With HSE06@PBE, we obtain for NaN3 (space group R-3m) (uniaxial [0001] strain of +3%) a theoretical band-gap energy of 5.2 eV.
With GW (G0W0@r2SCAN), we obtain for NaPF6 (space group Fm-3m) (start: r²SCAN) a theoretical band-gap energy of 13.5 eV.
Calculations on TiNbCN (space group I41md) with r²SCAN yield a theoretical band-gap energy of 0.0 eV.
With r²SCAN, we obtain for HfWOs (space group Cmcm) a theoretical band-gap energy of 0.0 eV.